Calculated properties

MnVTe₂ [P3̄m1, No. 164] by r2SCAN → conventional cell volume 94.92 Å³, number of formula units Z 1
In₂Al₃GaAs₄Sb₂ [Cm, No. 8] by r2SCAN → cell volume (Z = 2) 641.7 Å³, volume per atom 26.74 Å³
NbVMo₂ [Fm3̄m, No. 225] by r2SCAN → volume of the conventional unit cell 248.0 Å³, number of atoms in the cell 16
hcp Al by PBE → unit cell volume 33.15 Å³, number of atoms in the cell 2